Calculated properties

| crystal | symmetry | theory | result |
|---|---|---|---|
| GeB2O3F2 | No. 157 | r2SCAN+rVV10 | volume of the unit cell (8 atoms) 76.88 Å³ |
| V3Cr3GeSi | No. 206 | PBEsol | volume of the unit cell (Z = 8) 767.4 Å³ |
| FeVO4 | No. 65 | LDA | volume of the unit cell 106.6 Å³; number of atoms in the cell 12; volume per atom 8.885 Å³ |
| Ba2ZrSnO6 | Fm-3m | rigid-ion Morse (force field) | volume of the unit cell (40 atoms) 575.8 Å³ |
| In2BiO5 | No. 15 | PBEsol | volume of the unit cell 452.1 Å³; number of atoms in the cell 32 |
| KGaH3 | No. 2 | r2SCAN+rVV10 | volume of the unit cell (10 atoms) 178.4 Å³ |
| Ca2IrO4 | No. 139 | PBEsol | volume of the unit cell (Z = 2) 175.6 Å³ |
| TaAu | No. 67 | LDA | volume of the unit cell 135.5 Å³; number of atoms in the cell 8 |
| Mg3In | R-3m | r2SCAN | volume of the unit cell (hexagonal axes, 48 atoms) 1065 Å³ |
| Mg4CdS5 | No. 12 | r2SCAN+rVV10 | volume of the unit cell 360.8 Å³; number of atoms in the cell 20 |
| MgPd4Cu3 | P4/mmm | r2SCAN | volume of the unit cell (8 atoms) 109.6 Å³ |
| HfMg | No. 129 | HSE06 | volume of the unit cell 91.18 Å³; number of formula units Z 2; volume per atom 22.80 Å³ |
| ZrGeSi4N8 | No. 216 | GFN1-xTB (tight binding) | volume of the unit cell 547.0 Å³; number of formula units Z 4 |
| In2AsN | No. 115 | PET-OMAD-S (machine-learned potential) | volume of the unit cell 84.89 Å³; number of formula units Z 1 |
| Ra4Sn | No. 125 | r2SCAN | volume of the unit cell (10 atoms) 628.2 Å³; volume per atom 62.82 Å³ |
| Pb2Si3CGe4 | No. 160 | PBE | volume of the unit cell (hexagonal axes) 703.2 Å³; number of formula units Z 3 |
| HfMoN2 | No. 164 | r2SCAN | volume of the unit cell (Z = 1) 43.59 Å³ |
| K2MgSnCl6 | P21/c | r2SCAN+rVV10 | volume of the unit cell (Z = 2) 533.8 Å³; volume per atom 26.69 Å³ |
| AcTaO4 | No. 36 | r2SCAN | volume of the unit cell 341.8 Å³; number of formula units Z 4 |
| Pd5AgAu2 | No. 55 | r2SCAN | volume of the unit cell 253.0 Å³; number of formula units Z 2 |
| WCuIrRh | No. 22 | HSE06 | volume of the unit cell 219.1 Å³; number of formula units Z 4 |
| calciotantite (CaTa4O11) | - | revTPSS | volume of the unit cell 415.4 Å³; number of atoms in the cell 32 |
| Ti2CN | R3m | PET-OMat-S (machine-learned potential) | volume of the unit cell (hexagonal axes, 12 atoms) 151.8 Å³ |
| rock-salt PbTe | No. 225 | r2SCAN | volume of the unit cell (Z = 4) 279.1 Å³ |